Simulation summary

1. lanthanum metaborate in C2/c, No. 15, aluminum atom occupying a boron lattice site (Al_B) (3-fold site), 1 in every 12 substituted: PET-OMAD-S (machine-learned potential) substitutional energy -0.90 eV
2. ordered Cs1.5Rb0.5S in P-4m2, No. 115, selenium atom occupying a sulfur lattice site (Se_S), 1 in every 16 substituted: DFT (LDA) (remark: doubtful: it includes the strain energy of another functional's geometry) substitutional energy 0.13 eV
3. SnGaMg5 in P4/mmm, No. 123, mercury atom occupying a gallium lattice site (Hg_Ga), 1 in every 8 substituted: DFT-HSE06 (remark: doubtful: it includes the strain energy of another functional's geometry) substitutional energy -0.25 eV
4. Nb3B4 in C2/m, Ti substituting for Nb (7-fold site), 1 in 15: SG4 (remark: doubtful: it includes the strain energy of another functional's geometry) substitutional energy -0.51 eV
5. Ti2V2GeSi in P4mm, Nb substituting for V, 1 in 8: DFT-PBEsol substitutional energy 0.33 eV
6. GaCu3Y2Ge4 in C222, No. 21, silver atom occupying a copper lattice site (Ag_Cu) (4-fold site), 1 in every 9 substituted: DFT-PBEsol substitutional energy 0.28 eV
7. akimotoite (magnesium metasilicate) in R-3, No. 148, selenium atom occupying a magnesium lattice site (Se_Mg), 1 in every 14 substituted: DFT-HSE06 substitutional energy 9.16 eV
8. CdCu2GeSe3Te in Cm, No. 8, bismuth atom occupying a tellurium lattice site (Bi_Te), 1 in every 4 substituted: DFT-r2SCAN substitutional energy 1.34 eV
9. Mg2Cd3Se5 in Cm, As substituting for Se (site 1 of 5), 1 in 15: DFT-PBEsol (remark: doubtful) substitutional energy 2.36 eV
10. Al4N2PAs in P3m1, No. 156, carbon atom occupying an arsenic lattice site (C_As), 1 in every 4 substituted: MACE-MPA-0 (machine-learned potential) substitutional energy 0.12 eV
11. ordered WSSe0.5Te0.5 in P3m1, No. 156, polonium atom occupying a tellurium lattice site (Po_Te) (site 1 of 2), 1 in every 8 substituted: vdW-DF2 (remark: doubtful: it includes the strain energy of another functional's geometry) substitutional energy 0.71 eV
12. Al16Pt7Ti6 in Fm-3m, No. 225, silver atom occupying a platinum lattice site (Ag_Pt) (site 1 of 2), 1 in every 7 substituted: MS-PBEl substitutional energy 3.04 eV
13. B2 PdMn, niobium atom occupying a palladium lattice site (Nb_Pd), 1 in every 16 substituted: DFT-r2SCAN substitutional energy 2.07 eV
14. MgTi in P4/nmm, Zn substituting for Mg, 1 in 18: DFT-HSE06 (remark: doubtful: it includes the strain energy of another functional's geometry) substitutional energy -0.28 eV
15. Sn3Mg4Ba2Sb in P-4m2, No. 115, silicon atom occupying an antimony lattice site (Si_Sb), 1 in every 4 substituted: rev-vdW-DF2 (remark: doubtful: it includes the strain energy of another functional's geometry) substitutional energy 0.99 eV
16. Al5Co2 in P63/mmc, No. 194, cadmium atom occupying an aluminum lattice site (Cd_Al) (next to 10 Al and 3 Co), 1 in every 20 substituted: DFT (LDA) (remark: doubtful: it includes the strain energy of another functional's geometry) substitutional energy 1.19 eV
17. VCs2F4 in I4/mmm, No. 139, chlorine atom occupying a fluorine lattice site (Cl_F) (next to 1 V), 1 in every 20 substituted: r2SCAN+rVV10 (remark: not the ground state) substitutional energy 2.14 eV
18. Cr5Ge3C in P63/mcm, Mn substituting for Cr (8-fold site), 1 in 20: SevenNet-l3i5 (machine-learned potential) substitutional energy -0.19 eV
19. rh-diindium trioxide, phosphorus atom occupying an indium lattice site (P_In), 1 in every 16 substituted: DFT-PBEsol substitutional energy 1.61 eV
20. InPd3La2Si4 in P-4m2, No. 115, silver atom occupying a palladium lattice site (Ag_Pd) (5-fold site), 1 in every 12 substituted: PET-OMat-S (machine-learned potential) substitutional energy 1.69 eV
21. NbTa2Hf3C6 in P3m1, No. 156, scandium atom occupying a tantalum lattice site (Sc_Ta) (site 1 of 2), 1 in every 6 substituted: PET-OMat-S (machine-learned potential) substitutional energy -0.45 eV
22. diplatinum silicide in I4/mmm, No. 139, zinc atom occupying a platinum lattice site (Zn_Pt), 1 in every 16 substituted: DFT-r2SCAN substitutional energy 1.57 eV
23. Ti2MnRh2CoAl2 in P-4m2, Ni substituting for Co, 1 in 4: DFT-r2SCAN substitutional energy -0.18 eV
24. SrBaGe3 in C2/c, No. 15, aluminum atom occupying a germanium lattice site (Al_Ge) (site 2 of 3), 1 in every 18 substituted: DFT-HSE06 substitutional energy -0.33 eV